compound & space group & theory & result \\
\hline
Zr2Ru & P4/mmm & r2SCAN meta-GGA & worst-axis ρ0λ 21.2 ×10⁻¹⁶ Ω m² \\
ScPd4In & C2/m & r2SCAN meta-GGA & worst-axis ρ0λ 18.1 ×10⁻¹⁶ Ω m² \\
Sc8CoAg2 & Cm & r2SCAN meta-GGA & worst-axis ρ0λ 53.6 ×10⁻¹⁶ Ω m²; spin polarization P of the electric current -4 % \\
Zr5In2Si2 & Cmce & r2SCAN meta-GGA & worst-axis ρ0λ 55.5 ×10⁻¹⁶ Ω m² \\